Computed values

Calculations on CoV₃Ta₂ (#166) with PBEsol yield a unit-cell volume (hexagonal axes, Z = 3) of 252.3 Å³.

With HSEsol, we obtain for AgBiCu15Ga8Al7Te32 (P1) a unit-cell volume (64 atoms) of 1738 Å³.

With rMS-RPBEl, we obtain for TbNaO₂ (#166) a unit-cell volume (hexagonal axes) of 174.5 Å³, a number of formula units Z of 3 and a volume per atom of 14.54 Å³.

With HSEsol, we obtain for Mg₄Cu₈Ge₄AsTe₁₅ (#8) a unit-cell volume of 1743 Å³ and a number of atoms in the cell of 64.

Calculations on Hg₂Zn₃C₄N₄Cl₂ (#8) with r2SCAN+rVV10 yield a unit-cell volume (Z = 2) of 758.7 Å³ and a volume per atom of 25.29 Å³.

With r²SCAN, we obtain for Ti₂PbGeO₆ (#146) a unit-cell volume (hexagonal axes, Z = 3) of 443.7 Å³.

With MACE-MPA-0 (machine-learned potential), we obtain for alpha-quartz SiO2 (P3121) a unit-cell volume (Z = 3) of 120.3 Å³.

Calculations on MoSi2-type Au₂Al (#139) with PBE yield a unit-cell volume (6 atoms) of 101.5 Å³.